Calculated properties

Co8Ge (I4/mmm) by r²SCAN -> magnetic moment 14.23 μB per formula unit
MnRuIrGa (F-43m, No. 216) by r²SCAN -> magnetic moment 0.00 μB per formula unit
Li4SnO4 (Cmcm, No. 63) by r²SCAN -> magnetic moment 0.00 μB per formula unit
Ca3SnTe2Br4 (R3m, No. 160) by HSE06+D3 -> magnetic moment 0.00 μB per formula unit
K3Sn3BiAs2 (Cmc21, No. 36) by r²SCAN -> magnetic moment 0.00 μB per formula unit
Li3Y2TiS6 (C2/m, No. 12) by r²SCAN -> magnetic moment 0.00 μB per formula unit
Li3VO4 (Cmcm) by r²SCAN+U -> magnetic moment 0.00 μB per formula unit
zinc manganite (I41/amd, No. 141) by r²SCAN+D4 (remark: in its own antiferromagnetic order) -> magnetic moment 0.00 μB per formula unit
AgSnF6 (P-1) by PBE -> magnetic moment 0.00 μB per formula unit
Sn3O2F2 (Pnma, No. 62) by r²SCAN+rVV10 -> magnetic moment 0.00 μB per formula unit
NiVO3 (P-1, No. 2) by r²SCAN+U -> magnetic moment 0.00 μB per formula unit
Co3Ga (Cmcm, No. 63) by LDA (remark: another spin order may be lower) -> magnetic moment 3.52 μB per formula unit